Simulation summary

With PET-OMat-S (machine-learned potential), we obtain for Cu2CdGeS2Te2 (Fmm2) a unit cell volume of 787.7 Å³, a number of atoms in the cell of 32 and a volume per atom of 24.62 Å³.
With r2SCAN meta-GGA, we obtain for Cs3Cd2SnF9 (P-3m1) a unit cell volume (Z = 1) of 284.5 Å³.
With r2SCANh, we obtain for LiAgBeSiS$_{4}$ (#82) a volume of the unit cell of 294.6 Å³, a number of formula units Z of 2 and a volume per atom of 18.41 Å³.
Calculations on TaVSi$_{2}$SbP (#99) with r2SCAN meta-GGA yield a cell volume V of 94.79 Å³, a number of formula units Z of 1 and a volume per atom of 15.80 Å³.